[r²SCAN] Y2Au2Sn (space group P42/mnm): lightness in the CIE L*a*b* color space = 82, CIE 1976 a* coordinate = 1, b* value = 3, chroma in the CIE L*a*b* colour space = 3
[r2SCAN+rVV10] Cs4Ge(P2S6)2 (space group C2/c): S 3p PDOS per atom integrated over occupied states = 4.6, band center ε_3p − E_VBM of occupied S states = -1.98 eV
[r²SCAN] Ca3Ga2Ge2 (space group C2/m): Ga 4s PDOS per atom integrated over occupied states = 1.1, EF-referenced center of mass of the occupied Ga 4s partial DOS = -6.99 eV, Ga 4p PDOS per atom integrated over occupied states = 2.7, EF-referenced center of mass of the occupied Ga 4p partial DOS = -2.76 eV, Ge 4s PDOS per atom integrated over occupied states = 1.5, EF-referenced center of mass of the occupied Ge 4s partial DOS = -8.27 eV
[r²SCAN] Cr3Si-type Nb3Sb, neutral antimony-site vacancy (VSb), μ_Sb at the Sb-rich limit (remark: ends as Nb on Sb's site beside a vacancy of Nb): E_f = 4.40 eV
[PET-OMat-S (machine-learned potential)] CdSn4Se4Te (space group Imm2), on the lattice of CdZn4Se4Te: lowest zone-center optical phonon frequency (negative if imaginary) = -102.7 cm-1
[r2SCAN+rVV10] CmSbBr6 (space group C2): total magnetic moment = 7 μB per formula unit, saturation magnetization = 0.29 T
[r2SCAN+rVV10] Gd2Sc2BI5 (space group C2/m): E_above_hull = 37 meV per atom, cohesive energy = 4.29 eV per atom, crystallographic density Dx = 5.62 g/cm³, energy of formation including the spin-orbit interaction = -1.216 eV per atom
[revTPSS] MgHg2S3 (space group Imm2), (010) surface, 18.4 Å film: surface ionization potential (IP) = 6.03 eV